With r²SCAN with spin–orbit coupling, we obtain for conduction electrons in monoclinic SnGe₄O₉ (C2, No. 5) a S at carrier concentration 1e+18 cm⁻³ and T = 300 K of -606 μV/K, a S at carrier concentration 1e+19 cm⁻³ and T = 300 K of -410 μV/K, a S at carrier concentration 1e+20 cm⁻³ and T = 300 K of -231 μV/K and a S at carrier concentration 1e+21 cm⁻³ and T = 300 K of -98 μV/K.